1T-SnSe2 was studied in PBE+D3(BJ), where its volume of the conventional unit cell (3 atoms) equals 76.79 Å³. the Sc-Ni-Rh compound ScNi4Rh (F-43m) was studied in r2SCAN, where its volume of the conventional unit cell equals 299.8 Å³ and its number of formula units Z equals 4. CdAg2GeSeTe3 (Cm) was studied in optB88-vdW, where its volume of the conventional unit cell equals 514.1 Å³ and its number of atoms in the cell equals 16. FrMnBr3 (francium manganese bromide) (P63/mmc) was studied in r2SCAN (remark: not the ground state), where its volume of the conventional unit cell equals 342.7 Å³, its number of atoms in the cell equals 10 and its volume per atom equals 34.27 Å³.